compound & space group & functional & remark & result \\
\hline
h-yttrium indate & - & DFT (r2SCAN) & signs depend on the cell's orientation & r33 -1.28 pm/V; r51 0.66 pm/V; r13 0.12 pm/V \\
ErAgTe2 & P-42_1m, #113 & r²SCAN and r²SCAN+rVV10 & signs depend on the cell's orientation & r41 1.16 pm/V; r63 0.23 pm/V \\
LuY3O6 & C2, #5 & DFT (r2SCAN) & signs depend on the cell's orientation & r12 0.18 pm/V; r61 0.13 pm/V; r22 0.13 pm/V; r43 -0.10 pm/V; r63 0.04 pm/V; r41 -0.04 pm/V \\
Ca2VO3(AsO4) & Cm, #8 & DFT (r2SCAN) & signs depend on the cell's orientation & r11 -4.10 pm/V; r13 1.72 pm/V; r51 1.19 pm/V; r62 0.66 pm/V; r42 0.52 pm/V; r23 0.43 pm/V \\
Sb2TeS2 & R3m, #160 & r²SCAN and r²SCAN+rVV10 & signs depend on the cell's orientation & r51 -19.0 pm/V; r22 -9.90 pm/V; r33 -9.85 pm/V; r13 -1.27 pm/V \\
SrGe3S4 & Pm, #6 & DFT (r2SCAN) & signs depend on the cell's orientation & r33 9.34 pm/V; r62 -4.77 pm/V; r23 -4.39 pm/V; r53 -3.91 pm/V; r31 -2.65 pm/V; r51 1.38 pm/V \\
Mg3BiSb & P3m1 & r²SCAN and r²SCAN+rVV10 & signs depend on the cell's orientation & r33 -0.17 pm/V; r51 -0.16 pm/V; r13 0.14 pm/V; r22 0.10 pm/V \\
AgInSiSe4 & I-4, #82 & r²SCAN and r²SCAN+rVV10 & signs depend on the cell's orientation & r41 -3.97 pm/V; r63 -3.74 pm/V; r13 2.05 pm/V; r51 1.97 pm/V \\